First-principles data

Calculations on MgCdO2 in R3m, No. 160 (at 8 GPa) with PBEsol0 yield a calculated minimum direct energy gap of 2.851 eV.
Calculations on K2SiS3 in C2/m, No. 12 with HSE12s yield a calculated minimum direct energy gap of 3.909 eV.
Calculations on Pb6S2SeTe3 in C2/m with GW (G₀W₀@HSE06) yield a calculated minimum direct energy gap of 1.081 eV.
With HSE06, we obtain for Ca2Al2O5 in Immm, No. 71 a calculated minimum direct energy gap of 3.793 eV.
Calculations on NaTaO2 in P63/mmc, No. 194 with LDA yield a calculated minimum direct energy gap of 1.500 eV.
Calculations on SrZrO3 in R3c, No. 161 with SG4 yield a calculated minimum direct energy gap of 3.749 eV.
With HSE06+D3(BJ), we obtain for Au2AsPSe8 in P1, No. 1 a calculated minimum direct energy gap of 1.521 eV.
With HSE06, we obtain for weberite-type La3TaO7 in Cmcm, No. 63 (-3% uniaxial strain along [010], other dimensions held) a calculated minimum direct energy gap of 4.961 eV. In the lab, unstrained La3TaO7 (orthorhombic weberite, Cmcm) shows a band gap of 4.6 eV.
Calculations on SrAsH in P21/m, No. 11 (+0.8% biaxial strain in the (010) plane) with HSE06 yield a calculated minimum direct energy gap of 1.401 eV, an elastic strain energy of 0.583 meV per atom and a mean in-plane normal stress in the tension-positive convention of 0.517 GPa.
With r2SCAN+D3(BJ), we obtain for RbZn2Br5 in C2, No. 5 a calculated minimum direct energy gap of 4.056 eV.
Calculations on HSe in P-1, No. 2 with r2SCAN yield a calculated minimum direct energy gap of 0.623 eV.
With rMGGAC, we obtain for CsRbGeBr4 in I4mm, No. 107 (+1% biaxial strain in the (110) plane) a calculated minimum direct energy gap of 1.693 eV.
Calculations on a freestanding sheet of Sn4Se3Te (+0.75% biaxial strain in its plane) with HSE12s yield a calculated minimum direct energy gap of 1.486 eV and an orientationally averaged effective hole mass (harmonic average) of 0.204 m0.
With HSE06+D3, we obtain for YClBr2 in C2/m, No. 12 (+2.25% biaxial strain in the (001) plane) a calculated minimum direct energy gap of 5.429 eV, an elastic strain energy of 3.804 meV per atom and a mean in-plane normal stress in the tension-positive convention of 0.815 GPa.
With evGW0@r2SCAN, we obtain for LiInO2 in I41/amd a calculated minimum direct energy gap of 4.310 eV.
Calculations on a freestanding sheet of Zr2SSe2Te in Cm, No. 8 (1 layer) with TM (remark: doubtful: the gap is so narrow that the bands may be crossed or inverted) yield a calculated minimum direct energy gap of 0.211 eV.